Crystal	Space group	Theory	Result
Ba2MgSeO6	Fm-3m	HSE06 hybrid DFT	unit-cell volume (Z = 4) 501.2 Å³
MgAuAgIn	No. 216	AM05	unit cell volume 291.9 Å³; number of atoms in the cell 16; volume per atom 18.24 Å³
ZrAuGa2	No. 123	DFT-LDA	volume of the unit cell (4 atoms) 66.68 Å³; volume per atom 16.67 Å³
zavaritskite (bismuthyl fluoride)	No. 129	HSE06 hybrid DFT	unit cell volume (6 atoms) 87.18 Å³
Hf3NiC	No. 63	DFT (PBEsol)	unit cell volume (Z = 4) 313.3 Å³; volume per atom 15.67 Å³
yttrium platinum antimonide	No. 216	DFT-LDA	unit cell volume (12 atoms) 272.2 Å³
MoFeCoGe	No. 216	r2SCAN meta-GGA	volume of the unit cell (Z = 4) 200.5 Å³; volume per atom 12.53 Å³
TeAsI	No. 11	rVV10	unit cell volume (6 atoms) 202.6 Å³; volume per atom 33.76 Å³
YCo2Cu3	No. 65	r2SCAN meta-GGA	unit-cell volume (12 atoms) 170.4 Å³; volume per atom 14.20 Å³
SrCuP	P63/mmc	r²SCAN+rVV10	volume of the conventional unit cell 122.6 Å³; number of formula units Z 2
AgHg2TlSe2S2	Cm	r²SCAN+SOC	volume of the unit cell 437.0 Å³; number of formula units Z 2
KZrO3	C2/m	r²SCAN-L	unit cell volume (Z = 4) 290.4 Å³
rhombohedral perovskite lanthanum aluminium oxide	-	r2SCAN meta-GGA	unit-cell volume (hexagonal axes) 326.7 Å³; number of atoms in the cell 30
BaMgAu2	No. 166	MACE-MPA-0 (machine-learned potential)	unit-cell volume (hexagonal axes) 330.9 Å³; number of atoms in the cell 12
K2NiF4-type dicalcium germanate	-	r2SCAN meta-GGA	unit-cell volume 162.8 Å³; number of atoms in the cell 14
Li2SnSe3	No. 9	r2SCAN meta-GGA	unit cell volume (24 atoms) 618.7 Å³
TiTaGe2	No. 123	r2SCAN meta-GGA	conventional cell volume (Z = 1) 70.40 Å³
NaCl-type cerium monoantimonide	-	DFT (PBEsol)	unit-cell volume 244.9 Å³; number of formula units Z 4
rock-salt InN	Fm-3m	DFT-LDA	unit cell volume (Z = 4) 99.46 Å³
NaRhSe2	No. 166	PET-OMat-S (machine-learned potential)	unit-cell volume (hexagonal axes, 12 atoms) 251.1 Å³; volume per atom 20.93 Å³
Ta2Li	P21/m	MS-PBEl	unit cell volume 106.3 Å³; number of atoms in the cell 6
Ti3Ta2Ge3	No. 193	r2SCAN meta-GGA	cell volume V 266.7 Å³; number of formula units Z 2
Sr2Co(BO3)2	No. 12	r²SCAN+U	unit cell volume 251.5 Å³; number of atoms in the cell 22
Co10B3Sb	No. 225	r2SCAN meta-GGA	cell volume (Z = 8) 1140 Å³